Calculations on La5Sn4 in C2/m with r2SCAN yield a bare plasma frequency ω$_{pl}$ of 1.93 eV, a root mean square (RMS) electron velocity on the Fermi surface of 2.88 ×10⁵ m/s, an electrical resistivity times electron MFP of 41.0 ×10⁻¹⁶ Ω m², a minimum plasma energy ħω_p of 1.34 eV, a maximum plasma frequency of 2.35 eV and a figure of merit ρλ along the optimal transport axis of 27.8 ×10⁻¹⁶ Ω m².